DFT results

| compound | space group | functional | result |
|---|---|---|---|
| Ca3Al2S5Se | #146 | DFT (r2SCAN) | cell volume (hexagonal axes) 831.2 Å³; number of atoms in the cell 33 |
| NbSiC2 | #156 | SevenNet-l3i5 (machine-learned potential) | cell volume (Z = 1) 49.56 Å³; volume per atom 12.39 Å³ |